Simulation summary

compound; space group; theory; unit cell volume [Å³]; number of formula units Z
Pb2SSe; Pmn2_1, orthorhombic; DFT (PBEsol); 215.9; 2
AlIn4N5; I-4m2, tetragonal; PET-OMAD-S (machine-learned potential); 287.6; 2